We ran r²SCAN on cubic Cs2SrNpO6 (space group #225) and found that its unit cell volume (40 atoms) is 738.8 Å³.